Simulation summary

| Formula | Space group | Method | Result |
|---|---|---|---|
| HfReS2Te2 | P3m1 | PBE+D3(BJ) | cell volume (6 atoms) 135.0 Å³ |
| Sn2SO3 | R-3m | MACE-MPA-0 (machine-learned potential) | cell volume (hexagonal axes) 615.2 Å³; number of atoms in the cell 36 |
| AlIn2Hf | I-4m2 | DFT-PBEsol | cell volume (Z = 2) 160.4 Å³; volume per atom 20.04 Å³ |
| In2Co3Ta | P4/mmm | DFT-r2SCAN | cell volume (6 atoms) 89.34 Å³ |
| TaZrSi2 | R-3m | WC | cell volume (hexagonal axes, Z = 3) 214.1 Å³ |
| CoNi | R-3m | DFT-PBEsol | cell volume (hexagonal axes, Z = 3) 62.12 Å³ |
| AlGa2N2P | Imm2 | DFT-r2SCAN | cell volume 164.6 Å³; number of formula units Z 2 |
| MnCr3 | Cmcm | PET-OMat-S (machine-learned potential) | cell volume (Z = 4) 182.5 Å³ |
| TlCdBa | P63/mmc | DFT-r2SCAN | cell volume (6 atoms) 201.9 Å³ |
| Sn3InPt2Ca2 | Cm | DFT-r2SCAN | cell volume (Z = 2) 364.3 Å³ |
| CrNbN | P4/nmm | DFT-r2SCAN | cell volume 66.50 Å³; number of atoms in the cell 6 |
| CoPrGe3 | I4mm | DFT-r2SCAN | cell volume (10 atoms) 183.1 Å³ |
| AuNa2Br | Fm-3m | PET-MAD-S 1.6 (machine-learned potential) | cell volume 387.3 Å³; number of atoms in the cell 16; volume per atom 24.21 Å³ |
| behoite (beryllium hydroxide) | - | DFT-r2SCAN | cell volume 145.4 Å³; number of formula units Z 4 |
| Ga4CdMgS8 | P-4 | r2SCANh | cell volume 314.7 Å³; number of formula units Z 1 |
| Zr2As | I4/mmm | DFT-PBEsol | cell volume (12 atoms) 229.3 Å³ |
| zinc-blende gallium(III) nitride | - | PET-MAD-S 1.6+D3(BJ) (machine-learned potential) | cell volume 90.16 Å³; number of formula units Z 4 |
| SnNb15C8 | Cm | DFT-r2SCAN | cell volume (48 atoms) 683.5 Å³ |
| Ce2Ba4O7 | Cmce | DFT-r2SCAN | cell volume 1099 Å³; number of formula units Z 4; volume per atom 21.14 Å³ |
| BeK6Si8 | Pa-3 | DFT-r2SCAN | cell volume (60 atoms) 1933 Å³; volume per atom 32.21 Å³ |
| CdNi6Ta | P4/mmm | DFT-r2SCAN | cell volume 97.65 Å³; number of formula units Z 1 |
| WTiN2 | P-6m2 | PET-OMAD-S (machine-learned potential) | cell volume 117.3 Å³; number of atoms in the cell 12 |
| rock-salt sodium bromide | - | DFT-PBE | cell volume (8 atoms) 219.4 Å³; volume per atom 27.42 Å³ |
| Ga3InTe2Se2 | P3m1 | DFT (LDA) | cell volume 219.7 Å³; number of formula units Z 1 |
| Ti2S3Te | P3m1 | PBE+D3(BJ) | cell volume 120.1 Å³; number of formula units Z 1 |
| NbSeI | F-43m | rev-vdW-DF2 | cell volume (Z = 16) 1260 Å³ |
| Ta4HfBa3O15 | Pc | DFT-r2SCAN | cell volume (46 atoms) 646.3 Å³; volume per atom 14.05 Å³ |
| In3Lu5 | P63/mcm | DFT-r2SCAN | cell volume 432.8 Å³; number of formula units Z 2 |
| Pd2BaGe2 | I4/mmm | DFT-r2SCAN | cell volume (Z = 2) 222.9 Å³ |
| Ti2GaS4 | Fd-3m | DFT-r2SCAN | cell volume 1054 Å³; number of atoms in the cell 56 |
| TlCu2(SeO3)2 | P-1 | DFT-r2SCAN | cell volume 199.1 Å³; number of formula units Z 1 |
| Rh2CuAl9 | P-3m1 | PET-OMat-S (machine-learned potential) | cell volume 176.3 Å³; number of atoms in the cell 12 |